Calculated properties

DFT-r2SCAN gives TiZn₂Ga (space group P4/mmm, No. 123) an ε1 at 633 nm of 6.7 and an imaginary part of the dielectric function at 633 nm of 18.
r²SCAN+rVV10 gives Eu3GaP3 (space group Cmce) an ε1 at 633 nm of 8.6 and an imaginary part of the dielectric function at 633 nm of 5.1.
DFT-r2SCAN gives WPd₆Cu₅ (space group Cmmm, No. 65) an ε1 at 633 nm of -9.4 and an imaginary part of the dielectric function at 633 nm of 39.
DFT-r2SCAN gives Cu₃Ge (space group Pm3̄m, No. 221) an ε1 at 633 nm of -18 and an imaginary part of the dielectric function at 633 nm of 5.0.
DFT-r2SCAN gives Sc₂Si₃ (space group Fdd2, No. 43) an ε1 at 633 nm of 1.2 and an imaginary part of the dielectric function at 633 nm of 26.
DFT-r2SCAN gives SrLaAuSn (space group F4̄3m, No. 216) an ε1 at 633 nm of 4.2 and an imaginary part of the dielectric function at 633 nm of 22.
DFT-r2SCAN predicts that YScAg₆ (space group C2/m, No. 12) has an ε1 at 633 nm of -3.5 and an imaginary part of the dielectric function at 633 nm of 11.
DFT-r2SCAN gives MgNi₂Sn₄ (space group R3̄m, No. 166) an ε1 at 633 nm of 5.3 and an imaginary part of the dielectric function at 633 nm of 23.
DFT-r2SCAN predicts that CoSn-type NiIn has an ε1 at 633 nm of -5.2 and an imaginary part of the dielectric function at 633 nm of 15.
DFT-r2SCAN predicts that MgNiSi₂ (space group P2₁/m, No. 11) has an ε1 at 633 nm of 6.3 and an imaginary part of the dielectric function at 633 nm of 15.
DFT-r2SCAN gives V2RhIr3 (space group Cmmm) an ε1 at 633 nm of 1.7 and an imaginary part of the dielectric function at 633 nm of 50.
DFT-r2SCAN gives Sr₂PtZnN (space group P2₁/m, No. 11) an ε1 at 633 nm of 8.5 and an imaginary part of the dielectric function at 633 nm of 8.3.